DFT results

Calculations on W/BP(001) with r²SCAN yield an interfacial energy σ of 1.46 J m⁻².
With r²SCAN+rVV10, we obtain for C26H20N2O2S4 (P-1) a ΔE_hull of 167 meV atom⁻¹, an atomisation energy per atom of 5.17 eV/atom and a volumetric mass density of 1.55 g/cm^3.
With HSE, we obtain for ZrFe5B2 (Immm) a theoretical electronic band gap of 0.00 eV.
Calculations on Mg5Au4Zn4 (I4/m) with r²SCAN (remark: metallic, and in good metals electrons carry most of the heat) yield a B/G ratio of 3.66, a longitudinal wave velocity of 3.66 km s⁻¹, a transverse sound velocity of 1.64 km s⁻¹, an average elastic wave velocity v_m of 1.85 km s⁻¹, a characteristic Debye temperature Θ of 210 K and a minimum lattice thermal conductivity of 0.56 W/mK.